formula & symmetry & method & remark & result \\
\hline
Sr5Cr5O14 & R-3m & r²SCAN+U & - & cell volume V (hexagonal axes, Z = 3) 905.8 Å³ \\
zinc germanium nitride (ZnGeN$_{2}$) & #187 & DFT (LDA) & - & unit-cell volume 49.25 Å³; number of formula units Z 1 \\
praseodymium diarsenide (PrAs$_{2}$) & #14 & DFT-r2SCAN & - & cell volume (Z = 4) 295.6 Å³ \\
Al$_{4}$CuGaSe$_{8}$ & #111 & DFT-r2SCAN & - & cell volume V 333.1 Å³; number of atoms in the cell 14 \\
Mg2Sn2Sb3P & C2 & r²SCAN+rVV10 & - & cell volume V 505.4 Å³; number of formula units Z 2 \\
Zr4TeS3 & Pmm2 & DFT-PBEsol & - & conventional cell volume 149.4 Å³; number of atoms in the cell 8 \\
Ir3B2 & Fdd2 & DFT-r2SCAN & - & unit cell volume (Z = 8) 475.2 Å³; volume per atom 11.88 Å³ \\
wurtzite GaSb & P63mc & MS2 & - & unit cell volume (4 atoms) 114.0 Å³ \\
In4PAs3 & P3m1 & PET-OMat-S (machine-learned potential) & - & cell volume 230.8 Å³; number of formula units Z 1 \\
Au$_{2}$Br$_{3}$Cs & #63 & DFT-PBE & - & conventional cell volume (Z = 4) 873.0 Å³ \\
Sn3SSe4Te & P3m1 & PBE+D3(BJ) & - & unit cell volume (Z = 1) 232.7 Å³; volume per atom 25.86 Å³ \\
MgO$_{6}$Si$_{2}$Zn & #8 & rigid-ion Morse (force field) & doubtful: it relaxed to a cell whose proportions differ from the given one's by over 8% & cell volume V 216.3 Å³; number of formula units Z 2; volume per atom 10.82 Å³ \\
Bi2MoO6 & Pca21 & DFT-r2SCAN & - & unit cell volume (36 atoms) 501.8 Å³ \\
ordered Ga$_{0.25}$Al$_{0.75}$Sb$_{0.75}$As$_{0.25}$ & #6 & DFT (LDA) & - & unit-cell volume 213.6 Å³; number of atoms in the cell 8 \\
CaCdSi & #63 & AM05 & - & volume of the unit cell (Z = 4) 267.1 Å³ \\
Cr$_{2}$Rh$_{3}$ & #139 & DFT-r2SCAN & - & conventional cell volume (Z = 2) 135.4 Å³; volume per atom 13.54 Å³ \\
lead molybdenum sulfide (PbMo$_{6}$S$_{8}$) & #148 & DFT-r2SCAN & - & conventional cell volume (hexagonal axes, Z = 3) 864.0 Å³ \\
S$_{2}$Se$_{4}$Sn$_{3}$ & #146 & PBE+D3(BJ) & - & conventional cell volume (hexagonal axes, Z = 3) 663.3 Å³; volume per atom 24.57 Å³ \\
CaPtAl2 & Cmcm & DFT-r2SCAN & - & unit cell volume (16 atoms) 319.5 Å³ \\
Sc5In7Sn8 & I4/m & DFT-r2SCAN & - & volume of the conventional unit cell 937.2 Å³; number of formula units Z 2 \\
Hf2Pt2GaBi & I-42d & DFT-HSE06 & - & cell volume V 503.4 Å³; number of formula units Z 4; volume per atom 20.98 Å³ \\
N$_{4}$Na$_{3}$O$_{12}$Tl & #155 & DFT-r2SCAN & - & unit cell volume (hexagonal axes) 825.0 Å³; number of formula units Z 3 \\
Ga$_{3}$Mg$_{2}$Ni & #166 & DFT-r2SCAN & - & unit-cell volume (hexagonal axes, 18 atoms) 286.8 Å³ \\
carbon dioxide (CO$_{2}$) & #33 & DFT-PBEsol & - & cell volume (Z = 4) 91.09 Å³; volume per atom 7.591 Å³ \\
Sn$_{3}$Zn$_{3}$Zr$_{2}$ & #47 & DFT-PBEsol & - & volume of the conventional unit cell (Z = 1) 153.8 Å³ \\
PaPt$_{3}$ & #221 & DFT-r2SCAN & - & unit cell volume (4 atoms) 72.56 Å³; volume per atom 18.14 Å³ \\
HfMoO$_{4}$ & #141 & r²SCAN+D3(BJ)-ATM & - & volume of the unit cell (24 atoms) 248.2 Å³ \\
Sr2InGa3S8 & P222 & DFT-HSE06 & - & unit cell volume 341.7 Å³; number of atoms in the cell 14 \\
Cr3Si-type PtTa$_{3}$ & - & N12-SX & - & volume of the unit cell 140.1 Å³; number of atoms in the cell 8 \\
LiNbO3-type magnesium titanate & #161 & DFT-HSE06 & - & volume of the unit cell (hexagonal axes) 303.7 Å³; number of formula units Z 6 \\
Ag$_{2}$RuW & #119 & DFT-HSE06 & - & unit cell volume 122.9 Å³; number of formula units Z 2 \\
Fe$_{2}$O$_{6}$PbZr & #146 & DFT-PBE & - & conventional cell volume (hexagonal axes) 368.6 Å³; number of atoms in the cell 30; volume per atom 12.29 Å³ \\